Simulation summary

We ran r2SCAN on Sc3C2Cl (P-3m1, #164) (temperature: 600, doping: 21) and found that its electron transport effective mass at 600 K and a carrier density of 10²¹ cm⁻³ is 0.73 m₀, its N_v*K* (n-type, n = 10²¹ cm⁻³, T = 600 K) is 2.9, its peak thermoelectric power factor (PF) for electrons along the most favorable axis at 600 K with a constant relaxation time of 10 fs is 47.4 μW/(cm K²), its conductivity mass for p-type doping of 10²¹ cm⁻³ at 600 K is 1.40 m₀, its complexity factor N_v*K* for p-type doping of 10²¹ carriers/cm³ at 600 K is 6.5 and its best-axis power factor S²σ at optimal hole doping at 600 K for a relaxation time of 10 fs is 116.5 μW/(cm K²). When HfSeS (P3m1, #156) (temperature: 600, doping: 21) is calculated with r2SCAN, the electron transport effective mass at 600 K and a carrier density of 10²¹ cm⁻³ is 0.67 m₀, the N_v*K* (n-type, n = 10²¹ cm⁻³, T = 600 K) is 7.6, the peak thermoelectric power factor (PF) for electrons along the most favorable axis at 600 K with a constant relaxation time of 10 fs is 113.0 μW/(cm K²), the conductivity mass for p-type doping of 10²¹ cm⁻³ at 600 K is 0.80 m₀, the complexity factor N_v*K* for p-type doping of 10²¹ carriers/cm³ at 600 K is 2.2 and the best-axis power factor S²σ at optimal hole doping at 600 K for a relaxation time of 10 fs is 24.6 μW/(cm K²). When the scandium chloride ScCl3 (R-3, #148) (temperature: 600, doping: 21) is calculated with r2SCAN, the electron transport effective mass at 600 K and a carrier density of 10²¹ cm⁻³ is 7.25 m₀, the N_v*K* (n-type, n = 10²¹ cm⁻³, T = 600 K) is 1.0, the peak thermoelectric power factor (PF) for electrons along the most favorable axis at 600 K with a constant relaxation time of 10 fs is 35.4 μW/(cm K²), the conductivity mass for p-type doping of 10²¹ cm⁻³ at 600 K is 3.78 m₀, the complexity factor N_v*K* for p-type doping of 10²¹ carriers/cm³ at 600 K is 0.8 and the best-axis power factor S²σ at optimal hole doping at 600 K for a relaxation time of 10 fs is 25.6 μW/(cm K²).